First-principles data

Task: estimate the r2SCAN meta-GGA result for Ta4N [P21/c].
Answer: formation energy -0.6 eV per atom

Task: estimate the r2SCAN meta-GGA result for Na2CaPuO4 [P2/m].
Answer: hole mass (at 16° from c) 15 m_e, hole mass (along b) 39 m_e and hole mass (at 16° from the normal to the bc plane) 48 m_e